DFT results

Calculations on CsCl-type thallium(I) iodide with PBE yield a unit-cell volume of 78.71 Å³ and a number of atoms in the cell of 2.

Calculations on HfAg (P4/nmm) with HSE06 yield a unit-cell volume (Z = 2) of 78.43 Å³.

Calculations on Mn2Sn3Si4 (I4/mmm, No. 139) with r2SCAN yield a unit-cell volume (18 atoms) of 315.5 Å³.

With PET-OMAD-S (machine-learned potential), we obtain for Zn5SSe4 (R3m) a unit-cell volume (hexagonal axes) of 651.5 Å³ and a number of formula units Z of 3.

With r2SCAN, we obtain for zinc orthotitanate (Imma, No. 74) a unit-cell volume of 301.8 Å³, a number of formula units Z of 4 and a volume per atom of 10.78 Å³.

With WC, we obtain for wurtzite LiBr (P63mc) a unit-cell volume of 98.72 Å³, a number of formula units Z of 2 and a volume per atom of 24.68 Å³.

With HISS, we obtain for Sr2ZnAl6 (C2/m, No. 12) a unit-cell volume (Z = 2) of 390.3 Å³ and a volume per atom of 21.68 Å³.

Calculations on In3Al2P3As2 (Cm, No. 8) with AM05 yield a unit-cell volume of 494.9 Å³, a number of formula units Z of 2 and a volume per atom of 24.74 Å³.

Calculations on Ti3GeSi5 (I4mm, No. 107) with SevenNet-l3i5 (machine-learned potential) yield a unit-cell volume (18 atoms) of 263.5 Å³.

Calculations on B2 YZn (Pm-3m, No. 221) with revPBE yield a unit-cell volume (2 atoms) of 46.90 Å³.

With PET-MAD-S 1.6+D3(BJ) (machine-learned potential), we obtain for W3MoS2Se6 (Pm, No. 6) a unit-cell volume of 240.6 Å³ and a number of formula units Z of 1.

With r2SCAN, we obtain for ordered Hf0.5Zr0.5Pd2 (Cmmm, No. 65) a unit-cell volume (12 atoms) of 204.0 Å³ and a volume per atom of 17.00 Å³.

Calculations on Mg2Ag3Cd3 (P-6m2, No. 187) with PBEsol yield a unit-cell volume of 147.3 Å³ and a number of atoms in the cell of 8.

With r2SCAN, we obtain for SnCdSe2 (P4/mmm, No. 123) a unit-cell volume of 99.74 Å³, a number of atoms in the cell of 4 and a volume per atom of 24.93 Å³.

Calculations on Na2NpPuN4 (P2/m, No. 10) with r2SCAN yield a unit-cell volume of 117.9 Å³, a number of formula units Z of 1 and a volume per atom of 14.74 Å³.

Calculations on NiTiO3 (P1) with r²SCAN+U yield a unit-cell volume (Z = 3) of 155.4 Å³.

With r²SCAN+rVV10, we obtain for FeGa3O6 (P-6m2, No. 187) a unit-cell volume (Z = 1) of 102.3 Å³.

With CHGNet 0.3.0 (machine-learned potential), we obtain for WC-type NbN (P-6m2) a unit-cell volume of 22.23 Å³ and a number of atoms in the cell of 2.

With CHGNet 0.3.0 (machine-learned potential), we obtain for rock-salt magnesium telluride a unit-cell volume of 214.8 Å³ and a number of atoms in the cell of 8.

With PET-OMat-S (machine-learned potential), we obtain for MnFe3 (P2/m, No. 10) a unit-cell volume of 44.76 Å³, a number of atoms in the cell of 4 and a volume per atom of 11.19 Å³.

With r2SCAN, we obtain for ZrNi2B2 (Cmc21) a unit-cell volume (Z = 4) of 208.2 Å³ and a volume per atom of 10.41 Å³.

Calculations on SnSiGe5C (Cm, No. 8) with HISS yield a unit-cell volume (Z = 2) of 321.4 Å³.

Calculations on Y4Se5S (P-1) with PBEsol yield a unit-cell volume of 271.0 Å³ and a number of atoms in the cell of 10.

With r2SCAN, we obtain for K2Cd3GeAs4 (Cm, No. 8) a unit-cell volume of 543.8 Å³ and a number of atoms in the cell of 20.